{"compound": "tetragonal V4MoSi3", "space_group": "I4/mcm", "method": "DFT (PBEsol)", "volume of the conventional unit cell [Å³]": 417.7, "number of formula units Z": 4}
{"compound": "tetragonal MgIrZn2", "space_group": "I4/mmm", "method": "DFT (PBEsol)", "volume of the conventional unit cell (Z = 2) [Å³]": 113.3}
{"compound": "tetragonal ordered TiTa0.5Nb0.5N2", "space_group": "I4/mmm", "method": "HISS+SOC", "volume of the conventional unit cell [Å³]": 157.9, "number of atoms in the cell": 16, "volume per atom [Å³]": 9.868}
{"compound": "Ni4GaGe3", "space_group": "Pmc21", "method": "DFT (r2SCAN)", "volume of the conventional unit cell (Z = 2) [Å³]": 211.7, "volume per atom [Å³]": 13.23}
{"compound": "orthorhombic Fe2NiSi", "space_group": "Imm2", "method": "hybrid DFT (HSE06)", "volume of the conventional unit cell (Z = 2) [Å³]": 90.77}
{"compound": "tetragonal Pt2Ag", "space_group": "I4/mmm", "method": "SevenNet-0 (machine-learned potential)", "volume of the conventional unit cell (Z = 2) [Å³]": 98.16, "volume per atom [Å³]": 16.36}
{"compound": "orthorhombic Mn3AlB4", "space_group": "Pmmm", "method": "SevenNet-l3i5 (machine-learned potential)", "remark": "doubtful: it relaxed to a cell whose proportions differ from the given one's by over 8%", "volume of the conventional unit cell (Z = 1) [Å³]": 68.75, "volume per atom [Å³]": 8.594}
{"compound": "monoclinic Se2Cl", "space_group": "C2/m", "method": "rVV10", "volume of the conventional unit cell [Å³]": 309.6, "number of atoms in the cell": 12, "volume per atom [Å³]": 25.80}
{"compound": "tetragonal TaCu3Al2", "space_group": "P4/mmm", "method": "DFT-LDA", "volume of the conventional unit cell (Z = 1) [Å³]": 78.05}
{"compound": "orthorhombic Rb2PbSb2", "space_group": "Ibam", "method": "DFT (PBEsol)", "volume of the conventional unit cell (Z = 4) [Å³]": 874.2}
{"compound": "RaPb2TeSe2", "space_group": "P-3m1", "method": "DFT (r2SCAN)", "volume of the conventional unit cell [Å³]": 208.2, "number of formula units Z": 1}
{"compound": "orthorhombic In2CuCrS4", "space_group": "Amm2", "method": "MACE-MPA-0 (machine-learned potential)", "volume of the conventional unit cell [Å³]": 372.9, "number of formula units Z": 2}
{"compound": "tetragonal copper sulfate", "space_group": "I-4", "method": "hybrid DFT (HSE06)", "volume of the conventional unit cell [Å³]": 162.5, "number of atoms in the cell": 12}
{"compound": "orthorhombic Hg7SSe6", "space_group": "Imm2", "method": "Stillinger-Weber (force field)", "volume of the conventional unit cell (28 atoms) [Å³]": 775.3}
{"compound": "tetragonal Ru2AgGa4", "space_group": "I4/mmm", "method": "BEEF-vdW", "volume of the conventional unit cell [Å³]": 230.2, "number of formula units Z": 2}
{"compound": "orthorhombic ordered CuIn0.5Ga0.5Te2", "space_group": "Pmm2", "method": "DFT (r2SCAN)", "volume of the conventional unit cell (8 atoms) [Å³]": 230.4}